{"formula": "HfMg2B6", "sg": "R-3m", "xc": "PET-OMAD-S (machine-learned potential)", "cell volume V (hexagonal axes, Z = 3) [Å³]": 259.0}
{"formula": "Li4ZnP2", "sg": "R-3m", "xc": "r2SCAN", "unit cell volume (hexagonal axes, 42 atoms) [Å³]": 597.2}
{"formula": "LiHS (lithium hydrosulfide)", "sg": "Pnma", "xc": "r2SCAN", "unit cell volume (Z = 4) [Å³]": 188.6}
{"formula": "Pd5Au3", "sg": "C222", "xc": "r2SCAN", "volume of the conventional unit cell [Å³]": 254.1, "number of atoms in the cell": 16}